Li8Ca3MgF16 (space group Pmm2, no. 25)
functional: r²SCAN, harmonic
ratio of the lowest phonon gap's upper edge to its lower (1 if there is no gap) by r2SCAN: 1
top of the phonon spectrum by r2SCAN: 660 cm⁻¹
lowest optical phonon at Γ (negative if imaginary) by r2SCAN: 30 cm⁻¹